Computed values

With r2SCAN meta-GGA, we obtain for CuGeON (Pmc21, No. 26) a unit-cell volume of 105.4 Å³, a number of formula units Z of 2 and a volume per atom of 13.18 Å³. Calculations on CaMn2Ge2H (P4/mmm) with r2SCAN meta-GGA yield a volume of the conventional unit cell of 94.08 Å³, a number of formula units Z of 1 and a volume per atom of 15.68 Å³. With r2SCAN meta-GGA, we obtain for Sr3Cu2Zn2As4 (P-3m1, No. 164) a unit-cell volume (Z = 1) of 245.7 Å³. With GGA-PBE, we obtain for Sc2Sb2SeTe5 (Pm, No. 6) a volume of the conventional unit cell of 316.5 Å³ and a number of formula units Z of 1. With GGA-PBEsol, we obtain for Ga3AlNAs3 (Cm, No. 8) a cell volume V (Z = 2) of 308.9 Å³. With r2SCAN meta-GGA, we obtain for Sc4Se5S (Fdd2, No. 43) a volume of the unit cell of 1898 Å³ and a number of atoms in the cell of 80. With AM05, we obtain for TiCu (P-6m2, No. 187) a unit cell volume (Z = 1) of 27.49 Å³. Calculations on CoIrGe2 (P21) with MACE-MPA-0 (machine-learned potential) yield a unit cell volume of 110.9 Å³, a number of atoms in the cell of 8 and a volume per atom of 13.87 Å³. Calculations on Ce2Zn5Sn (Cmcm, No. 63) with r2SCAN meta-GGA yield a cell volume V (32 atoms) of 668.5 Å³. With GGA-PBEsol, we obtain for Mg3Ni2Cu (Cmmm) a unit cell volume of 169.0 Å³, a number of formula units Z of 2 and a volume per atom of 14.09 Å³. Calculations on Cd2Ni5Zn5 (P-3m1) with r2SCAN meta-GGA yield a unit-cell volume (12 atoms) of 168.7 Å³. Calculations on V2WSi6 (C222) with PET-OMat-S (machine-learned potential) yield a unit cell volume of 235.7 Å³ and a number of atoms in the cell of 18. Calculations on LiBiSeS (Cmc21, No. 36) with r²SCAN+D4 yield a unit-cell volume (Z = 4) of 393.8 Å³ and a volume per atom of 24.61 Å³. Calculations on Ag3Ru4Te8SeCl (Pm, No. 6) with r2SCAN meta-GGA yield a unit cell volume (Z = 1) of 390.0 Å³ and a volume per atom of 22.94 Å³. With MACE-MPA-0 (machine-learned potential), we obtain for K7LiO4 (P-43m, No. 215) a cell volume V (12 atoms) of 257.0 Å³ and a volume per atom of 21.42 Å³. With HSE06 hybrid DFT, we obtain for Zn2Ge3O8 (P4332, No. 212) a cell volume V (52 atoms) of 556.9 Å³ and a volume per atom of 10.71 Å³. Calculations on In4Sb2Se9 (Cm, No. 8) with DFT-LDA yield a conventional cell volume (30 atoms) of 755.0 Å³ and a volume per atom of 25.17 Å³. With WC, we obtain for ZrSiN2O (Cc) a unit cell volume (Z = 4) of 308.9 Å³ and a volume per atom of 15.44 Å³. With r²SCAN+D3(BJ), we obtain for Hf4Te7S (P3m1, No. 156) a volume of the unit cell of 360.7 Å³, a number of formula units Z of 1 and a volume per atom of 30.05 Å³. Calculations on Ba3La (Fm-3m) with WC yield a unit-cell volume of 758.6 Å³ and a number of atoms in the cell of 16. With GGA-PBEsol, we obtain for YScCSe (P63mc, No. 186) a cell volume of 142.0 Å³ and a number of atoms in the cell of 8. With DFT-LDA, we obtain for AgAuTe2 (C2/m) a unit cell volume of 194.8 Å³, a number of formula units Z of 2 and a volume per atom of 24.36 Å³. With r2SCAN meta-GGA, we obtain for K2OsBr6 (potassium hexabromoosmate) (I4/mmm, No. 139) a unit-cell volume of 560.2 Å³ and a number of formula units Z of 2. With r²SCAN+U, we obtain for Ca2VO4 (Cmce, No. 64) a unit-cell volume (Z = 4) of 338.2 Å³.